Calculated properties

Rb2Cd3ZnF12 (R-3m) by r²SCAN → volume 18 Å³/atom
Mn2Rh3Sn (Cmmm) by r²SCAN → states at the Fermi level 0.20 per eV per atom
Mo₃C₂ (Pmn2₁), no spin by r²SCAN → formation energy 0.0 eV/atom; vs measured: Mo3C2 (phase not stated): formation enthalpy = -64 kJ/mol
AlTi₃B₄ (Pmmm) by GGA-PBEsol → lowest optical phonon at the zone centre (negative if imaginary) 215.7 cm⁻¹, electron-phonon coupling constant λ 0.268, electrons' mean free path at 300 K 8.678 nm
SnNiMgO₄ (Imma) by r2SCAN+U → net magnetic moment 0.0 μB/atom
Si₂CN₄ (Aea2), zirconium on the carbon site (Zr_C) by DD-RSH-CAM → transition level above valence band (+2/+1) 1.22 eV, transition level below conduction band (+2/+1) 6.25 eV, transition level above valence band (+1/0) 2.90 eV, transition level below conduction band (+1/0) 4.57 eV
ZrTaAs (I4/mmm) by r²SCAN → field gradient Vzz (Zr) -9.15 ×10²¹ V/m², field gradient's asymmetry (Zr) 0.00, quadrupole coupling size (Zr) 38.9 MHz, highest NQR line (Zr) 11.7 MHz, field gradient Vzz (Ta) -25.8 ×10²¹ V/m², field gradient's asymmetry (Ta) 0.20
Nb₅TiGe₂ (Amm2) by r2SCAN+D3(BJ)-ATM → formation energy -0.3 eV/atom